{"formula": "cubic Ir₂₄Ho₈B₅", "sg": "Pm3̄m", "xc": "r2SCAN meta-GGA", "bulk modulus [GPa]": 244}
{"formula": "rhombohedral InCdAsS", "sg": "R3m", "xc": "DFT (PBEsol)", "bulk modulus [GPa]": 58}
{"formula": "tetragonal MgK₂B₄N₄H₂₀", "sg": "I4₁/a", "xc": "r2SCAN meta-GGA", "bulk modulus [GPa]": 14}
{"formula": "trigonal RuBaSbO₆", "sg": "P312", "xc": "r2SCAN meta-GGA", "bulk modulus [GPa]": 98}